DFT results

compound	symmetry	case	theory	result
hexagonal K3Sb	-	-	PET-OMAD-S (machine-learned potential)	G_H 6.46 GPa; VRH Young's modulus 16.50 GPa; elastic modulus C11 23.85 GPa; elastic modulus C12 10.70 GPa; elastic modulus C13 3.74 GPa; elastic modulus C33 27.23 GPa
rock-salt LaAs	Fm-3m	-	PBEsol	G_H 41.56 GPa; VRH Young's modulus 104.4 GPa; elastic modulus C11 167.8 GPa; elastic modulus C12 22.84 GPa; elastic modulus C44 28.13 GPa; ω_max(Γ) of the simulation cell 153.7 1/cm
anti-CdI2-type Ta2C	-	at 9 GPa	PET-OMAD-S (machine-learned potential)	G_H 122.9 GPa; VRH Young's modulus 320.7 GPa; elastic modulus C11 484.7 GPa; elastic modulus C12 143.4 GPa; elastic modulus C13 180.7 GPa; elastic modulus C33 484.5 GPa
GaAl2NP2	P3m1	-	PET-OMat-S+D3(BJ) (machine-learned potential)	G_H 51.17 GPa; VRH Young's modulus 131.3 GPa; elastic modulus C11 169.5 GPa; elastic modulus C12 58.32 GPa; elastic modulus C13 57.40 GPa; elastic modulus C33 229.3 GPa